Sc12Ni6Al in #204 / r²SCAN / unit-cell volume: 722.4 Å³ / number of atoms in the cell: 38
Lu2PN2 in I4/mmm / BEEF-vdW / unit-cell volume: 162.4 Å³ / number of formula units Z: 2 / volume per atom: 16.24 Å³
Sc3Ti2N4 in #12 / MACE-MPA-0 (machine-learned potential) / unit-cell volume: 215.7 Å³ / number of formula units Z: 2
CaYB2O6 in #148 / r²SCAN / unit-cell volume (hexagonal axes, 30 atoms): 369.7 Å³ / volume per atom: 12.32 Å³
AcAg2BSe2S2 in C2 / r²SCAN / unit-cell volume (16 atoms): 345.7 Å³ / volume per atom: 21.61 Å³
KHoTe4 in #125 / r2SCAN+rVV10 / unit-cell volume: 398.0 Å³ / number of atoms in the cell: 12
ordered ZnS0.4Te0.6 in #160 / r²SCAN / unit-cell volume (hexagonal axes): 746.1 Å³ / number of atoms in the cell: 30 / volume per atom: 24.87 Å³
SrAg2Te2 in C2/c / r²SCAN / unit-cell volume (20 atoms): 625.2 Å³
RbBaHgBi in F-43m / r²SCAN / unit-cell volume: 625.1 Å³ / number of atoms in the cell: 16 / volume per atom: 39.07 Å³
Heusler Pd2MnAl / r²SCAN / unit-cell volume: 232.6 Å³ / number of formula units Z: 4
FeGeO3(OH) in #31 / r2SCAN+U / unit-cell volume: 122.5 Å³ / number of atoms in the cell: 14
FrTl2F7 in #65 / r²SCAN / unit-cell volume: 353.4 Å³ / number of formula units Z: 2
rock-salt TiN in #225 / MEAM (force field) / unit-cell volume: 76.87 Å³ / number of atoms in the cell: 8
BPS4 in #112 / rev-vdW-DF2 / unit-cell volume: 252.4 Å³ / number of atoms in the cell: 12
ordered YTa0.5Nb0.5O4 in #5 / MACE-MPA-0 (machine-learned potential) / unit-cell volume: 306.1 Å³ / number of atoms in the cell: 24
YLuH2O2S2 in Pm / PET-OMAD-S (machine-learned potential) / unit-cell volume (Z = 1): 117.5 Å³ / volume per atom: 14.69 Å³
AlGe2TaO6 in P4/mmm / SevenNet-l3i5 (machine-learned potential) / unit-cell volume (10 atoms): 118.3 Å³ / volume per atom: 11.83 Å³
Ge6SSe4Te in #156 / PET-OMat-S (machine-learned potential) / unit-cell volume: 290.3 Å³ / number of atoms in the cell: 12
Li2GeO3 in #36 / PBE0 / unit-cell volume (Z = 4): 254.9 Å³ / volume per atom: 10.62 Å³
B6P2AsSb3 in P3m1 / r2SCAN+rVV10 / unit-cell volume (12 atoms): 180.9 Å³
HfPtS2 in R-3m / rev-vdW-DF2 / unit-cell volume (hexagonal axes, Z = 3): 236.8 Å³
ordered In0.25Ga0.25Al0.5N in #115 / r²SCAN / unit-cell volume (8 atoms): 94.48 Å³
Y2MgCu2 in P4/mbm / r²SCAN / unit-cell volume (10 atoms): 215.8 Å³ / volume per atom: 21.58 Å³
Ag6InSb in #139 / HSE06 / unit-cell volume (Z = 2): 312.9 Å³
SO2 in C2/c / HSE06+D3(BJ) (remark: doubtful: it relaxed to a cell whose proportions differ from the given one's by over 8%) / unit-cell volume: 164.1 Å³ / number of formula units Z: 4 / volume per atom: 13.68 Å³
RbZn4P3 in P4/mmm / r2SCANh / unit-cell volume (8 atoms): 165.2 Å³
Co2In in P63/mmc / PET-OMat-S (machine-learned potential) / unit-cell volume (6 atoms): 84.81 Å³
Rb3As in #225 / PBEsol0 / unit-cell volume (16 atoms): 582.1 Å³
Hf2Pd2In in #127 / r²SCAN / unit-cell volume (Z = 2): 189.3 Å³
ZnZr2Sn in #139 / r2SCAN-L / unit-cell volume: 162.5 Å³ / number of atoms in the cell: 8
hcp Gd in #194 / r2SCAN+rVV10 / unit-cell volume (2 atoms): 66.40 Å³ / volume per atom: 33.20 Å³
Mn5CP2 in #62 / r2SCAN+rVV10 / unit-cell volume: 363.2 Å³ / number of atoms in the cell: 32